- Mg1 Pt6 Zn1 (space group Fm3̄m, No. 225): r2SCAN volume of the unit cell 478.8 Å³, number of atoms in the cell 32
- B1 C1 Ti2 (space group Amm2, No. 38): HSE06 conventional cell volume 77.36 Å³, number of formula units Z 2, volume per atom 9.670 Å³
- GaSCl (space group Pnnm): HSE06+D3 volume of the unit cell 280.0 Å³, number of atoms in the cell 12, volume per atom 23.33 Å³
- C1 Si7 (space group P4̄3m, No. 215): GFN1-xTB (tight binding) cell volume V (8 atoms) 151.1 Å³
- F6 Pt1 Ta1 (space group C2/m, No. 12): r²SCAN+rVV10 volume of the conventional unit cell (Z = 2) 229.9 Å³
- CsLaPb2O6 (space group P4/mmm): PBEsol unit cell volume (10 atoms) 155.1 Å³
- Hg4 Se3 Te1 (space group R3m, No. 160): PBEsol volume of the conventional unit cell (hexagonal axes) 728.2 Å³, number of formula units Z 3
- Pd2RhSi (space group Fmmm): r2SCAN unit cell volume 448.0 Å³, number of formula units Z 8
- Cd1 Cu2 Se2 Si1 Te2 (space group Fmm2, No. 42): HSE06 unit-cell volume 814.3 Å³, number of atoms in the cell 32
- Ni3Sb (space group Pm-3m): SevenNet-l3i5 (machine-learned potential) volume of the unit cell 51.66 Å³, number of formula units Z 1
- Fe2 Ge1 Zr1 (space group Fm3̄m, No. 225): M06-SX unit cell volume (Z = 4) 213.0 Å³
- Ag1 Br4 Pb1 (space group P2₁/c, No. 14): r²SCAN+rVV10 unit-cell volume (Z = 2) 375.8 Å³
- TaO2F (space group P21/c): r²SCAN+rVV10 unit cell volume (Z = 4) 196.0 Å³, volume per atom 12.25 Å³
- AuCuSn2 (space group P-3m1): revPBE unit-cell volume (4 atoms) 88.73 Å³
- Au2Ir2Te5 (space group R-3m): r²SCAN+rVV10 volume of the unit cell (hexagonal axes) 629.6 Å³, number of formula units Z 3
- As2 Mo1 Ta1 (space group Imm2, No. 44): SCAN+rVV10 unit cell volume (Z = 2) 130.9 Å³
- Li16 Mn7 O48 Si1 Te8 (space group R3, No. 146): r²SCAN+U conventional cell volume (hexagonal axes) 2237 Å³, number of atoms in the cell 240, volume per atom 9.320 Å³
- Sn3GeO8 (space group P2): rev-vdW-DF2 cell volume V 140.7 Å³, number of formula units Z 1
- Al1 As4 Ga1 In2 (space group P3m1, No. 156): PET-MAD-S 1.6 (machine-learned potential) unit-cell volume 204.9 Å³, number of formula units Z 1
- Hg3 Mg2 S1 Te4 (space group R3m, No. 160): r2SCAN conventional cell volume (hexagonal axes) 985.3 Å³, number of formula units Z 3, volume per atom 32.84 Å³
- HfPtS4 (space group C2/m): PET-MAD-S 1.6+D3(BJ) (machine-learned potential) unit cell volume 247.4 Å³, number of formula units Z 2
- In1 S3 Sb1 (space group R3c, No. 161): MACE-MPA-0 (machine-learned potential) cell volume V (hexagonal axes) 766.4 Å³, number of atoms in the cell 30, volume per atom 25.55 Å³
- CaPd6As4 (space group P-6m2): r2SCAN volume of the unit cell 185.9 Å³, number of atoms in the cell 11, volume per atom 16.90 Å³
- BaSrHfZrO6 (space group P42/mmc): PBEsol cell volume V 284.7 Å³, number of formula units Z 2
- Al2 As3 In2 N1 (space group R3m, No. 160): PBEsol volume of the unit cell (hexagonal axes) 528.2 Å³, number of atoms in the cell 24
- Li4GeO4 (space group Cmcm): r2SCAN conventional cell volume 342.0 Å³, number of atoms in the cell 36
- fluorite-type lead difluoride: PBEsol volume of the unit cell (12 atoms) 204.6 Å³
- Al3 As1 In1 P3 (space group Cm, No. 8): r2SCAN volume of the conventional unit cell 356.3 Å³, number of formula units Z 2
- MgCuGaSe3 (space group Cm): HSE06 volume of the conventional unit cell 282.3 Å³, number of formula units Z 2
- inverse Heusler Ti₂CoAl: r2SCAN (remark: doubtful) unit cell volume 229.9 Å³, number of atoms in the cell 16
- O1-nickel(IV) oxide (space group P3̄m1, No. 164): PBE+D3(BJ) unit cell volume 30.20 Å³, number of formula units Z 1
- K2NaAlH6 (space group Fm-3m): r²SCAN+rVV10 volume of the conventional unit cell (Z = 4) 511.6 Å³